Computed values

Formula	Space group	Theory	r2SCAN harmonic volumetric specific heat at 298 K [MJ/(m³·K)]
Li7Mo2NiO10	P-1, #2	derived from harmonic phonons (r2SCAN, with PBEsol+U's Born charges)	3.52